Computed values

LaMg4Zn in P-6m2, hexagonal, (10-10) face by RPBE (remark: on the LaMg side of (10−10), next to La and Mg) → dissociation barrier of adsorbed N2 (RPBE) 0.61 eV, RPBE energy of N2 fragments coadsorbed on neighboring sites -2.88 eV